DFT results

At the rev-vdW-DF2 level, LiYCSe [C2/m] shows a unit cell volume of 280.0 Å³, a number of atoms in the cell of 16 and a volume per atom of 17.50 Å³.
At the r2SCAN meta-GGA level, rhombohedral B₉BaLiO₁₅ [R3̄c, rhombohedral] shows a cell volume (hexagonal axes, Z = 6) of 1802 Å³.
According to HSE06 hybrid DFT, Na2BaO2 [C2/c] has a unit cell volume of 359.4 Å³, a number of formula units Z of 4 and a volume per atom of 17.97 Å³.
At the r2SCAN meta-GGA level, rhombohedral Ag₂Se₂Sr [R3̄m, rhombohedral] shows a volume of the conventional unit cell (hexagonal axes) of 361.4 Å³, a number of atoms in the cell of 15 and a volume per atom of 24.09 Å³.
At the DFT (PBEsol) level, rhombohedral ordered Hg₀.₅Cd₀.₅S₀.₅Te₀.₅ [R3m, rhombohedral] shows a cell volume V (hexagonal axes) of 354.8 Å³ and a number of atoms in the cell of 12.
At the GFN1-xTB (tight binding) level, orthorhombic S₈TaW₂Zr [Pmm2, orthorhombic] shows a cell volume of 213.9 Å³ and a number of formula units Z of 1.
At the r2SCAN meta-GGA level, tetragonal InZn₃Zr₄ [P4/mmm, tetragonal] shows a volume of the conventional unit cell (Z = 1) of 154.1 Å³.
According to LAK, rhombohedral AgAu₃Sn₄ [R3, rhombohedral] (remark: doubtful: it relaxed to a cell whose proportions differ from the given one's by over 8%) has a unit cell volume (hexagonal axes) of 594.5 Å³ and a number of formula units Z of 3.
According to bond-order (force field), zinc-blende CdTe [F4̄3m, cubic] has a unit-cell volume of 272.7 Å³ and a number of formula units Z of 4.
At the r2SCAN+U+rVV10 level, monoclinic CuMn₂O₅ [C2/c, monoclinic] shows a unit cell volume of 309.8 Å³ and a number of atoms in the cell of 32.
At the r2SCAN meta-GGA level, orthorhombic CrNa₂S₂ [Cmc2₁, orthorhombic] shows a unit cell volume (Z = 4) of 413.8 Å³.
According to DFT (PBEsol), gamma-Si₃Ta₅ has a unit cell volume (16 atoms) of 251.8 Å³.